Simulation summary

Mg2PSb3 [Cmc2_1] by PBE0 → unit cell volume 742.2 Å³, number of formula units Z 4
cubic lithium cesium molybdate by r2SCAN0 → unit cell volume (Z = 4) 616.8 Å³, volume per atom 22.03 Å³
Ti4Ni3 [P6/mmm] by PET-OMat-S (machine-learned potential) → unit cell volume (Z = 1) 96.49 Å³
kesterite CdCu2GeSe4 by SCAN → unit cell volume 368.9 Å³, number of atoms in the cell 16
cesium hexaiodoplatinate [Fm-3m] by r2SCAN+rVV10 → unit cell volume 1454 Å³, number of atoms in the cell 36, volume per atom 40.40 Å³
BaSrCuGa [R3m] by LDA → unit cell volume (hexagonal axes, Z = 3) 389.0 Å³
Au2Ni4In2BC [I4/mmm] by HISS → unit cell volume (Z = 2) 261.8 Å³
Hf [Cm] by r²SCAN → unit cell volume 1749 Å³, number of atoms in the cell 78, volume per atom 22.42 Å³
hexagonal-diamond germanium [P6_3/mmc] by GGA-PBEsol → unit cell volume (4 atoms) 91.15 Å³, volume per atom 22.79 Å³
NaMn3Se6 [P-3m1] by r2SCAN+rVV10 → unit cell volume 207.0 Å³, number of formula units Z 1, volume per atom 20.70 Å³
Hf3Zr3Ir4Cu2 [C2/m] by r²SCAN → unit cell volume (24 atoms) 416.7 Å³
tin carbide [Imm2] by LDA → unit cell volume (Z = 6) 207.2 Å³, volume per atom 17.27 Å³
Ag3Zn12Ga [P4/mmm] by r²SCAN → unit cell volume 238.7 Å³, number of formula units Z 1, volume per atom 14.92 Å³
B2 ZrRu [Pm-3m] by LAK → unit cell volume (2 atoms) 36.31 Å³
tribasic sodium phosphate [P2_13] by r²SCAN → unit cell volume 398.4 Å³, number of formula units Z 4
CsTlMnCl4Br2 [I-4m2] by GGA-PBEsol → unit cell volume 497.0 Å³, number of formula units Z 2
Al2Cu [Pmmm] by r²SCAN → unit cell volume (Z = 2) 85.50 Å³, volume per atom 14.25 Å³
YLuBi2 [P4/mmm] by HSEsol → unit cell volume 119.1 Å³, number of atoms in the cell 4
In2B [Pnnm] by GGA-PBE → unit cell volume (6 atoms) 117.9 Å³, volume per atom 19.65 Å³
GeBi2Se2Te2 [Imm2] by PET-MAD-S 1.6 (machine-learned potential) → unit cell volume 446.8 Å³, number of formula units Z 2
Ge2WO5 [P1] by r²SCAN → unit cell volume (80 atoms) 1194 Å³
SnSO [Imma] by r²SCAN → unit cell volume 446.0 Å³, number of atoms in the cell 24
Ta2Nb4GaAl3 [P21] by r2SCAN+rVV10 → unit cell volume 333.0 Å³, number of formula units Z 2, volume per atom 16.65 Å³
LiLaSnP2 [Pmmm] by PET-OMat-S (machine-learned potential) → unit cell volume 106.6 Å³, number of formula units Z 1
BiZn2VO6 [P-1] by r²SCAN → unit cell volume (Z = 2) 260.2 Å³
MoIr [Amm2] by GGA-PBEsol → unit cell volume 233.9 Å³, number of atoms in the cell 16
CsCl-type cesium hydride [Pm-3m] by r²SCAN → unit cell volume 55.50 Å³, number of atoms in the cell 2
La6PdIn2 [P-62m] by r²SCAN → unit cell volume 292.1 Å³, number of formula units Z 1
CaMgSnS4 [P2/m] by r2SCAN+rVV10 → unit cell volume 156.4 Å³, number of formula units Z 1, volume per atom 22.34 Å³
ScMnNi2 [P4/mmm] by r²SCAN → unit cell volume (Z = 1) 55.24 Å³
Mg3Se2Te [P3m1] by LDA → unit cell volume (Z = 1) 168.0 Å³
zinc blende SnGe by GGA-PBE → unit cell volume (8 atoms) 239.3 Å³